Computed values

Compound & Symmetry & Theory & Density of states within about 0.2 eV of the Fermi level [states/eV per atom] \\
\hline
SrAgGaGe$_{2}$ & I$\bar{4}$m2, no. 119 & HSE06 & 0.220 \\
ZrTaNb$_{2}$N$_{4}$ & P3m1, no. 156 & rVV10 & 0.232 \\